DFT results

Cs2BaUSe4 (P2/m) / HSE06 / calculated band gap: 2.25 eV
In$_{2}$S$_{2}$Se$_{2}$Zn (P1) / r²SCAN + spin-orbit coupling / intrinsic S at T = 900 K (DOS scattering model): -923 μV K⁻¹
C$_{10}$H$_{12}$N$_{2}$ (Cc), at 2 GPa / GW (G0W0@r²SCAN) / calculated lowest direct band-gap energy E$_{dir}$: 4.944 eV
Ca$_{2}$Pd$_{3}$Pt (R$\bar{3}$m) / r²SCAN / calculated band gap: 0.00 eV
CsKCa2Sb2 (P4mm) / LDA+SOC / c$_{13}$: 15.91 GPa / c$_{33}$: 33.93 GPa / c$_{44}$: 4.47 GPa / Poisson's ratio (Voigt–Reuss–Hill average): 0.323 / polycrystalline longitudinal elastic wave velocity v$_{l}$: 3.042 km/s / transverse sound velocity v$_{t}$ of the polycrystalline aggregate: 1.557 km/s
Sr3AsN (Pm-3m) / r²SCAN+rVV10 shifted to the HSE06 gap / refractive index in the long-wavelength limit: 2.68 / clamped-ion dielectric permittivity ε(∞): 7.19 / index of refraction n for 589 nm light: 3.14 / direct optical absorption onset E$_{onset}$ at 1 μm⁻¹: 1.44 eV / calculated offset of the absorption onset above the band gap: 0.22 eV / direct optical absorption onset E$_{onset}$ at 10 μm⁻¹: 2.30 eV
Al$_{5}$As$_{3}$P$_{2}$ (R3m) / r²SCAN / lowest optical-branch frequency at the BZ center (negative for an imaginary mode): 58.25 cm^-1
CaMg$_{4}$Rh (Pmma) / r²SCAN / elastic stiffness constant C$_{44}$: 29.1 GPa / elastic stiffness constant C$_{55}$: 23.2 GPa / elastic stiffness constant C$_{66}$: 34.5 GPa